Computed values

When the germanium–yttrium complex (Ge_La–Y_La) in hexagonal La₂O₃ (P-3m1) is calculated with HSE06 (remark: the host may rearrange around Ge_La–Y_La(-3); shallow levels aren't counted), the lowest stable charge state is -3 e.